* MoFe4Pt5 in P4/mmm: r2SCAN energy above hull 9 meV/atom, cohesive energy 5.60 eV/atom, states at Fermi level 0.58 per eV per atom, unenhanced Sommerfeld coefficient 13.6 mJ/(mol K²), density 15.18 g/cm³, formation energy with spin-orbit coupling -0.322 eV/atom
* Li2PaTi2S6 in C2/m: r2SCAN energy above hull 32 meV/atom, cohesive energy 5.01 eV/atom, states at Fermi level 0.20 per eV per atom, unenhanced Sommerfeld coefficient 5.2 mJ/(mol K²), density 4.13 g/cm³, formation energy with spin-orbit coupling -1.686 eV/atom
* HfPd4Al5 in P4/mmm: r2SCAN energy above hull 46 meV/atom, cohesive energy 4.88 eV/atom, states at Fermi level 0.35 per eV per atom, unenhanced Sommerfeld coefficient 8.3 mJ/(mol K²), density 8.15 g/cm³, formation energy with spin-orbit coupling -0.805 eV/atom
* NaLi3MnN3 in R-3: r2SCAN energy above hull 35 meV/atom, cohesive energy 3.46 eV/atom, states at Fermi level 0.32 per eV per atom, unenhanced Sommerfeld coefficient 6.00 mJ/(mol K²), density 2.70 g/cm³